formula & symmetry & method & states at the Fermi level [per eV per atom] \\
\hline
Ba2Pd6CuSi & C2/m & r²SCAN & 0.33 \\
ZnAu2PtBa6 & R3 & r²SCAN & 0.64 \\
Ni5FeV2 & Pbam & r²SCAN & 0.66 \\
filled skutterudite Os4LaSb12 & - & r²SCAN & 0.58 \\
Mn2Pd5Zn & Pbam & r²SCAN & 0.24 \\
PtNbZr2 & P4/mmm & r²SCAN & 0.85 \\
AlScB4 & Pbam & r²SCAN & 0.16 \\
AlCo5Fe2B2 & P4/mbm & r²SCAN & 0.29 \\
PdCrAs & P-62m & r²SCAN & 0.13 \\
Zn2AuMgBa & Imm2 & r²SCAN & 0.60 \\
Ce3HfO7 & Cmcm & r2SCAN+U & 1.13 \\
AuCu14As & Amm2 & r²SCAN & 0.32 \\